DFT results

triclinic Na₃CoO₃(001) surface in P1̄ (top layer Na, then O) was studied in r2SCAN+U, where its m_loc of the uppermost Co sites equals 2.71 Bohr magnetons.
Within r2SCAN+U, rhombohedral Cs₂KVF₆(101̄1) surface in R3̄m (top layer a half-occupied layer of K, then Cs) is found to have a m_loc of the uppermost V sites of 1.51 Bohr magnetons.
cubic TaFeRu₂(111) surface in Fm3̄m (top layer a half-occupied layer of Fe, then Ru) was studied in r2SCAN meta-GGA, where its m_loc of the uppermost Fe sites equals 3.34 Bohr magnetons and its m_loc of the uppermost Ru sites equals 0.67 Bohr magnetons.
Within r2SCAN meta-GGA, α-Gd₂Si₂O₇(011̄) surface (top layer 3 O, then O) is found to have a m_loc of the uppermost Gd sites of 6.84 Bohr magnetons.
orthorhombic Ta₆Mo₅Mn(001) surface in Immm (top layer Ta₂Mo₂, then Ta₂MoMn) was studied in r2SCAN meta-GGA, where its m_loc of the uppermost Mn sites equals 2.61 Bohr magnetons.
Within r2SCAN+U, the (110) surface of MnV2O6 in C2/c (ending in O (out of VO) over V (out of VO) and 2 O) is found to have a m_loc of the uppermost Mn sites of 4.08 Bohr magnetons.
Within r2SCAN+U, tetragonal CrMoO₄F(001) surface in P4/nmm (top layer CrO₄F, then 2 Mo) is found to have a m_loc of the uppermost Cr sites of 2.32 Bohr magnetons.
Within r2SCAN meta-GGA, monoclinic NiCo₂Se₄(100) surface in C2/m (top layer a half-occupied layer of Ni, then 2 Se) is found to have a m_loc of the uppermost Ni sites of 0.46 Bohr magnetons.
monoclinic Sr₂Ru₃O₈(110) surface in C2/m (top layer O, then O and Sr) was studied in r2SCAN meta-GGA, where its m_loc of the uppermost Ru sites equals 0.01 Bohr magnetons.
hexagonal Ba₃Cr₂MoO₉(101̄0) surface in P6₃/mmc (top layer 2 O, then Ba₂Cr₂O₂) was studied in r2SCAN+U, where its m_loc of the uppermost Cr sites equals 2.19 Bohr magnetons.
orthorhombic Cs₂CoO₃(001) surface in Cmce (top layer a half-occupied layer of O, then Co) was studied in r2SCAN+U, where its m_loc of the uppermost Co sites equals 1.96 Bohr magnetons and its m_loc of the uppermost O sites equals 0.24 Bohr magnetons.
monoclinic GdCBr(001) surface in C2/m (top layer Br, then Gd) was studied in r2SCAN+rVV10, where its m_loc of the uppermost Gd sites equals 6.90 Bohr magnetons.
Within r2SCAN meta-GGA, hexagonal La₃AlTiS₇(112̄0) surface in P6₃ (top layer La, then LaS₂) is found to have a m_loc of the uppermost Ti sites of 1.19 Bohr magnetons.
Within r2SCAN meta-GGA, K2NiF4-type Sr₂FeO₄(001) surface (top layer O, then Sr) is found to have a m_loc of the uppermost Fe sites of 3.07 Bohr magnetons.
The (010) surface of CrF5 in Pbcm (ending in 2 F over F and Cr) was studied in r2SCAN+U+rVV10, where its m_loc of the uppermost Cr sites equals 0.83 Bohr magnetons.
Within r2SCAN meta-GGA, monoclinic CaNb(PO₄)₂(001) surface in C2/m (top layer a half-occupied layer of Ca, then O) is found to have a m_loc of the uppermost Nb sites of 0.45 Bohr magnetons.